First-principles data

double perovskite MoFeCa2O6 | r2SCAN+U | energy of formation: -2.55 eV/atom
Ca2Rh3AlSi4 [P-4m2] | r²SCAN | energy of formation: -0.80 eV/atom